According to r²SCAN+D4, SrCdS2O8 [R-3] (remark: doubtful) has a hole effective mass (harmonic mean over directions) of 3.035 m_0.

At the HSE06 level, a calcium-for-aluminum substitution neighboring a gallium-for-aluminum substitution in sapphire (Al2O3) (remark: some electrons of Ca_Al–Ga_Al(-3) may be the host's own; some electrons of Ga_Al(-2) may be the host's own) shows a pair binding energy (positive if bound) for Ca_{Al} (q = -1) + Ga_{Al} (q = -2) ⇌ (Ca_{Al}-Ga_{Al}) (q = -3) of -0.56 eV.

At the r2SCAN level, hexagonal CuSb3Zr5 [P63/mcm] shows a distance between the nearest zirconium and copper atoms of 2.69 Å, a closest Zr–Zr contact distance of 2.91 Å and a distance between the nearest zirconium and antimony atoms of 2.94 Å.

At the r²SCAN-L level, tetragonal F6HgKLiRb [P4/nmm] (remark: doubtful: it includes the strain energy of another functional's geometry) shows a ΔH_f of -2.27 eV per atom.

At the r²SCAN+U level, NaZnVCl6 [P-31c] shows a convex hull distance ΔE_hull of 22 meV atom⁻¹ and a mass per unit volume of 2.82 g/cm3.

At the r²SCAN+rVV10 level, monoclinic C8H12FeKN8 [C2/c] shows a convex hull distance ΔE_hull of 181 meV atom⁻¹, an atomization energy per atom of 4.55 eV per atom and a mass per unit volume of 1.58 g/cm3.

At the HSE06 level, rhombohedral Cl8CsIn2Li [R-3] shows a calculated electronic band gap of 5.00 eV.

According to r2SCAN, Sc4SbN2S [P-6m2] has a reflectance dip wavelength of 420 nm and a reflectance at the dip of 30 %.